DFT results

1. trigonal SrAg2S2 (P-3m1): HISS+SOC unit cell volume 111.7 Å³, number of atoms in the cell 5
2. rhombohedral Rb7Na3Er4(IO3)F21 (R3m): r²SCAN+rVV10 volume of the unit cell (hexagonal axes, Z = 3) 1977 Å³
3. CdHg4S2Se3 (I-4m2): DFT-PBEsol conventional cell volume 548.4 Å³, number of atoms in the cell 20, volume per atom 27.42 Å³
4. tetragonal CaLa2Zn3 (P4/mmm): BEEF-vdW unit cell volume (Z = 1) 161.1 Å³
5. MgSc2Se4 (Cmmm): HSE06+D3 unit cell volume (Z = 2) 302.3 Å³
6. HfGeO4 (P-421m): DFT-r2SCAN unit cell volume (12 atoms) 130.9 Å³
7. monoclinic Co4NiCu5 (Cm): PET-OMat-S (machine-learned potential) cell volume V 227.0 Å³, number of formula units Z 2
8. tetragonal ScGaN2 (P4/mmm): DFT-PBE cell volume 43.32 Å³, number of formula units Z 1, volume per atom 10.83 Å³
9. Y4Zn2Al (R-3m): MACE-MPA-0 (machine-learned potential) cell volume V (hexagonal axes, 21 atoms) 532.3 Å³
10. rhombohedral Ag2Cu3 (R-3m): EAM (force field) cell volume (hexagonal axes) 211.5 Å³, number of formula units Z 3
11. CuIn4AlO8 (F-43m): MACE-MPA-0 (machine-learned potential) conventional cell volume (Z = 4) 719.9 Å³
12. tetragonal InLiO (P4/mmm): DFT-PBE unit cell volume 41.96 Å³, number of atoms in the cell 3, volume per atom 13.99 Å³